Calculated properties

beryllium phosphide [P4̄m2, tetragonal] by r2SCAN -> magnetic moment per formula unit 0.00 μB
V₂SnS₆ [C2/m, monoclinic] by rev-vdW-DF2 (remark: another spin order may be lower) -> magnetic moment per formula unit 0.84 μB
InZn₂AgS₄ [I4̄, tetragonal] by r2SCAN -> magnetic moment per formula unit 0.00 μB
copper(II) molybdate-III by r²SCAN+U+rVV10 -> magnetic moment per formula unit 0.00 μB
Fe₂LiKCl₈ [C2/m, monoclinic] by r²SCAN+U+rVV10 -> magnetic moment per formula unit 0.00 μB
Al₃NiFe₄ [Cmmm, orthorhombic] by MS-PBEl (remark: doubtful) -> magnetic moment per formula unit 0.11 μB
AuPdMn₂ [Pmmm, orthorhombic] by r2SCAN -> magnetic moment per formula unit 0.00 μB
Co₂CaSi₂ [P4/nmm, tetragonal] by r2SCAN -> magnetic moment per formula unit 0.00 μB
OsMoTa₂ [Fm3̄m, cubic] by r2SCAN -> magnetic moment per formula unit 0.00 μB
MgPdIn [F-43m] by r2SCAN -> magnetic moment per formula unit 0.00 μB
cubic titanium(III) fluoride by r²SCAN+rVV10 -> magnetic moment per formula unit 1.0 μB
SnVO₄ [Cmmm, orthorhombic] by r2SCAN -> magnetic moment per formula unit 1.00 μB
GaZnGdGe₂ [P3m1, trigonal] by r2SCAN (remark: the magnetic order is undecided) -> magnetic moment per formula unit 7.02 μB
Ru₂Tc₂ThB₄ [P4̄, tetragonal] by r2SCAN -> magnetic moment per formula unit 0.00 μB
Co₃TeO₈ [R3̄m, rhombohedral] by r²SCAN+rVV10 (remark: the magnetic order is undecided) -> magnetic moment per formula unit 0.00 μB
AuKS₂ [Pmmm, orthorhombic] by HSEsol -> magnetic moment per formula unit 0.00 μB